{"formula": "Os1 Sb1 Ta1", "sg": "F-43m, #216", "xc": "PET-OMat, quasi-harmonic to first order, at constant pressure (on a structure that the potential relaxed and DFT didn't)", "constant-pressure heat capacity at 300 K from a machine-learning potential [J/(mol K)]": 72.3}
{"formula": "La2Ru3Si5", "sg": "Ibam", "xc": "a learned potential, quasi-harmonic to first order, at constant pressure, on a structure that the potential relaxed and DFT didn't", "constant-pressure heat capacity at 300 K from a machine-learning potential [J/(mol K)]": 227}
{"formula": "Y4MgCo6Ge6", "sg": "Im-3m", "xc": "PET-OMAD, quasi-harmonic to first order, at constant pressure, on a structure that the potential relaxed and DFT didn't", "constant-pressure heat capacity at 300 K from a machine-learning potential [J/(mol K)]": 403}
{"formula": "Li4MnRh6P6", "sg": "Im-3m", "xc": "a learned potential, quasi-harmonic to first order, at constant pressure, on a structure that the potential relaxed and DFT didn't", "constant-pressure heat capacity at 300 K from a machine-learning potential [J/(mol K)]": 376}